crystal	symmetry	method	result
Ruddlesden–Popper Sr<sub>3</sub>Sn<sub>2</sub>O<sub>7</sub>	Cmc2<sub>1</sub>	HSE06	volume of the conventional unit cell (48 atoms) 679.2 Å³
CsSn<sub>3</sub>BiSb<sub>2</sub>	Pnma	HSE06	volume of the conventional unit cell 1103 Å³; number of atoms in the cell 28
RhTi3Te6	R-3	r²SCAN	volume of the conventional unit cell (hexagonal axes) 733.8 Å³; number of formula units Z 3
PtPd<sub>2</sub>Ga	P4/mmm	GGA-PBEsol	volume of the conventional unit cell (Z = 1) 57.89 Å³; volume per atom 14.47 Å³
Al<sub>2</sub>SeS	R3m	r2SCAN+D3(BJ)	volume of the conventional unit cell (hexagonal axes) 278.5 Å³; number of formula units Z 3
BaPbMoWO<sub>8</sub>	I-4	r²SCAN	volume of the conventional unit cell (24 atoms) 381.8 Å³
Mn<sub>5</sub>F<sub>12</sub>	C2/m	r²SCAN	volume of the conventional unit cell (Z = 2) 446.8 Å³; volume per atom 13.14 Å³
TiPt<sub>2</sub>Ni	I-4m2	PET-OMat-S (machine-learned potential)	volume of the conventional unit cell 114.3 Å³; number of formula units Z 2; volume per atom 14.29 Å³
Mg<sub>2</sub>CdZn<sub>2</sub>Te<sub>5</sub>	R3m	HISS	volume of the conventional unit cell (hexagonal axes, 30 atoms) 951.5 Å³; volume per atom 31.72 Å³
KYbSe<sub>2</sub>	R-3m	r2SCAN+rVV10	volume of the conventional unit cell (hexagonal axes) 336.6 Å³; number of formula units Z 3
YZrSb	I4/mmm	r²SCAN	volume of the conventional unit cell 304.7 Å³; number of formula units Z 4; volume per atom 25.39 Å³
RbNbS<sub>3</sub>	Cmc2<sub>1</sub>	r2SCAN+rVV10	volume of the conventional unit cell (Z = 4) 515.2 Å³